{"formula": "Mo2N3", "sg": "P6_322", "xc": "HSE", "calculated band-gap energy [eV]": 0.00}
{"formula": "CaZn2P2", "sg": "P-3m1", "xc": "GGA-PBEsol", "calculated band-gap energy [eV]": 0.72}
{"formula": "Rb2TiI6", "sg": "Fm-3m", "xc": "HSE", "calculated band-gap energy [eV]": 1.71}
{"formula": "ZrNbMn4", "sg": "R3m", "xc": "r²SCAN", "calculated band-gap energy [eV]": 0.00}
{"formula": "VFeNi2B3", "sg": "Pnma", "xc": "r²SCAN", "calculated band-gap energy [eV]": 0.00}
{"formula": "InAlN2", "sg": "R3m", "case": "(10-10)-plane biaxial strain: +3%", "xc": "evGW0@r²SCAN", "calculated band-gap energy [eV]": 1.55, "observed": "Al0.5In0.5N (alloy, wurtzite, P63mc): optical gap 2.56 eV (film, sputtered on sapphire, degenerate n-type 10^20-10^21 cm-3, Burstein-Moss shifted)"}
{"formula": "In2Ta3Cl9", "sg": "C2/m", "xc": "HSE", "calculated band-gap energy [eV]": 1.67}
{"formula": "Sr2.5Ca1.5IrO6", "sg": "R-3c", "case": "statistically disordered mixed crystal", "xc": "HSE", "calculated band-gap energy [eV]": 1.29}
{"formula": "YbScRh2Te2", "sg": "P-4m2", "case": "(001)-plane biaxial strain: +1%", "xc": "HSE", "remark": "4f levels left out", "calculated band-gap energy [eV]": 0.00}
{"formula": "LiScBr4", "sg": "P2/m", "xc": "r²SCAN+rVV10", "calculated band-gap energy [eV]": 2.71}
{"formula": "Li2MgCdP2", "sg": "P-4m2", "xc": "evGW0", "calculated band-gap energy [eV]": 2.45}
{"formula": "HgZnSSe", "sg": "Cm", "xc": "HSE", "calculated band-gap energy [eV]": 1.12}
{"formula": "V2OF5", "sg": "C2", "xc": "GGA-PBEsol", "calculated band-gap energy [eV]": 0.00}
{"formula": "SnHgSeTe", "sg": "Pmc2_1", "xc": "HSEsol", "calculated band-gap energy [eV]": 0.00}
{"formula": "Mg4HgS5", "sg": "R3m", "xc": "HSE", "calculated band-gap energy [eV]": 2.32}
{"formula": "CaMgSi2", "sg": "Pnma", "xc": "HSE", "calculated band-gap energy [eV]": 0.00}
{"formula": "Na4CoAuO5", "sg": "Cmcm", "xc": "HSE", "calculated band-gap energy [eV]": 3.86}
{"formula": "Na2AgYF6", "sg": "P2_1/c", "xc": "r²SCAN", "calculated band-gap energy [eV]": 3.33}
{"formula": "Hg2ZnSe3", "sg": "Cc", "xc": "r²SCAN+rVV10", "calculated band-gap energy [eV]": 0.00}
{"formula": "Ag2In4BiSbS4", "sg": "C222", "xc": "LDA", "calculated band-gap energy [eV]": 0.00}
{"formula": "Ba2LaCu3O6", "sg": "P4/mmm", "xc": "r²SCAN", "calculated band-gap energy [eV]": 0.00}
{"formula": "BaHfAs2", "sg": "R-3m", "xc": "r²SCAN+rVV10", "calculated band-gap energy [eV]": 0.00}
{"formula": "MoRh", "sg": "P4/mmm", "xc": "HSE", "calculated band-gap energy [eV]": 0.00, "observed": "MoRh (phase not stated): band gap 0 eV (a metal, no gap)"}
{"formula": "anticotunnite Rb2S", "xc": "HSE", "calculated band-gap energy [eV]": 3.12}
{"formula": "Mn4Co8ZnIn3", "sg": "Pm-3m", "case": "(110)-plane biaxial strain: +1%", "xc": "HSE", "calculated band-gap energy [eV]": 0.00}
{"formula": "Co4Ni15Al", "sg": "P4/mmm", "xc": "r²SCAN", "calculated band-gap energy [eV]": 0.00}
{"formula": "Ba2GeSe4", "sg": "Ama2", "xc": "r²SCAN+rVV10", "calculated band-gap energy [eV]": 2.17}
{"formula": "Eu4SeTe3", "sg": "R-3m", "xc": "r²SCAN", "calculated band-gap energy [eV]": 0.00}
{"formula": "Al6P5As", "sg": "C222", "case": "uniaxial strain ε = +0.8% along [010]", "xc": "BEEF-vdW", "calculated band-gap energy [eV]": 1.71}
{"formula": "ScGa3N4", "sg": "Cm", "xc": "HSE", "calculated band-gap energy [eV]": 3.43}
{"formula": "CrAsTe", "sg": "Pca2_1", "xc": "HSE", "calculated band-gap energy [eV]": 1.04}
{"formula": "InGa3Al4N8", "sg": "P3m1", "case": "uniaxial strain ε = +0.75% along [0001]", "xc": "HSE", "calculated band-gap energy [eV]": 2.54}